{"formula": "monoclinic Cs3 La1 Sm2 Te6", "sg": "#12", "xc": "r²SCAN+rVV10 shifted to the HSE06 gap", "n(589 nm, E ⊥ ab)": 2.60, "refractive index along the b axis at 589 nm": 2.83, "index of refraction along a at a wavelength of 589 nm": 2.83}
{"formula": "tetragonal F1 K2 Rb1 Se1", "sg": "#123", "xc": "r²SCAN+rVV10", "2p orbital population per F atom (occupied states)": 5.8, "band center ε_2p − E_VBM of occupied F states [eV]": -4.48}
{"formula": "monoclinic Ni1 Pd1 Zn4", "sg": "#12", "xc": "DFT (r2SCAN)", "stiffness matrix element C44 [GPa]": 79.1, "stiffness matrix element C55 [GPa]": 43.0, "stiffness matrix element C66 [GPa]": 80.0, "stiffness matrix element C15 [GPa]": 11.9, "stiffness matrix element C25 [GPa]": 6.3, "stiffness matrix element C35 [GPa]": -18.9}
{"formula": "orthorhombic Ca1 Hg1 O6 Ti2", "sg": "#26", "xc": "DFT (r2SCAN)", "crystal density [g cm⁻³]": 6.30, "energy relative to the most stable decomposition products [meV per atom]": 30, "cohesive energy per atom [eV/atom]": 5.67}
{"formula": "film of rhombohedral Bi(01-15) on cubic TiCoSb(100)", "xc": "r²SCAN+rVV10", "minimum distance across the interface d_min [Å]": 2.61, "potential step due to the interface dipole [eV]": 0.03}
{"formula": "monoclinic Co2 Ge2 La2 N1", "sg": "#12", "xc": "DFT (r2SCAN)", "lanthanum electric field gradient (Vzz) [×10²¹ V/m²]": -4.89, "La-site field-gradient asymmetry parameter": 0.85, "modulus of the lanthanum nuclear quadrupole coupling e²Qq/h [MHz]": 24.4, "highest-frequency La NQR line [MHz]": 4.82, "cobalt electric field gradient (Vzz) [×10²¹ V/m²]": 3.12, "Co-site field-gradient asymmetry parameter": 0.13}
{"formula": "tetragonal Be1 Li2 O4 Si1", "sg": "#82", "case": "temperature: 300, mass of: Be, mass: 183.8", "xc": "Boltzmann equation in r²SCAN, with Be's mass set to 183.8", "r2SCAN Boltzmann-transport lattice thermal conductivity κ_lat at 300 K, averaged over x, y and z, with the mass of one element artificially changed [W/m·K]": 17.94, "largest eigenvalue of κ_lat (r2SCAN, phonon BTE, T = 300 K, one element's mass altered) [W/m·K]": 20.42, "κ_lat along the lowest-conductivity axis (T = 300 K, BTE, r²SCAN, mass of one atomic species changed) [W/m·K]": 16.70, "κL,max/κL,min at 300 K (r²SCAN, BTE, mass of one element modified)": 1.22, "r2SCAN BTE isotope-pure κph at T = 300 K, averaged over directions, with one element assigned a different mass [W/m·K]": 18.10, "mean phonon Γ/ω at 300 K (r2SCAN BTE, atomic mass of one species altered) [%]": 1.08}
{"formula": "monoclinic Bi1 La1 Rb2 Te4", "sg": "#10", "xc": "r²SCAN+rVV10", "energy offset between the first and second valence bands [eV]": 0.02}
{"formula": "Pm-3m PdCu3(100) on P63mc AlN(11-20)", "xc": "r²SCAN+rVV10", "minimum distance across the interface d_min [Å]": 2.06, "potential step due to the interface dipole [eV]": 0.722}
{"formula": "HfTa2W8", "sg": "C2/m", "xc": "HISS", "electronic density of states near the Fermi level (within about 0.4 eV) [states/eV per atom]": 0.421}
{"formula": "orthorhombic Ce1 Si1", "sg": "#62", "xc": "r²SCAN+D4", "E_f [eV/atom]": -0.74}
{"formula": "Hf0.74La0.17Si0.09Ox glass", "xc": "r²SCAN+rVV10", "remark": "a learned potential made the glass; this method failed its lab check; its conductivities tend to be low", "κAF at 100 K [W/m·K]": 0.396, "κAF at 150 K [W/m·K]": 0.538, "κAF at 200 K [W/m·K]": 0.644, "κAF at 250 K [W/m·K]": 0.721, "κAF at 400 K [W/m·K]": 0.844, "κAF at 500 K [W/m·K]": 0.882}